Computed values

Calculations on S2 Se2 Sn1 Zr1 (Cm) with HSE06+D3(BJ) yield a unit cell volume (12 atoms) of 278.5 Å³ and a volume per atom of 23.21 Å³.

With r2SCAN, we obtain for Co1 Cu1 Te2 (P-3m1) a unit cell volume (4 atoms) of 77.40 Å³.

With HSE06, we obtain for Hf3SnO2 (C2/m) a unit cell volume of 380.5 Å³ and a number of formula units Z of 4.

With PET-OMat-S (machine-learned potential), we obtain for WCo2 (Fd-3m) a unit cell volume (24 atoms) of 288.1 Å³.

Calculations on NaCuO2 (sodium cuprate(III)) (Cmcm) with PBEsol yield a unit cell volume (Z = 4) of 209.8 Å³ and a volume per atom of 13.11 Å³.

With r2SCAN+D3(BJ), we obtain for Ba1 Ca3 La2 N4 (Pm) a unit cell volume of 232.3 Å³, a number of formula units Z of 1 and a volume per atom of 23.23 Å³.

Calculations on Ac1 La1 N2 (Pmn2_1) with r2SCAN+rVV10 yield a unit cell volume of 159.4 Å³, a number of formula units Z of 2 and a volume per atom of 19.92 Å³.

Calculations on BaIr2GaP (I4mm) with r2SCAN yield a unit cell volume (Z = 2) of 207.4 Å³.